{"compound": "amorphous Si40N40O20", "system": "V_{O} center", "method": "HSE06", "remark": "this method missed its lab check in oxides; a learned potential made the glass", "σ of the vertical level E − E_V over sites, q = +2 → +1 [eV]": 0.45, "σ of the vertical level E − E_V over sites, q = +1 → 0 [eV]": 1.10}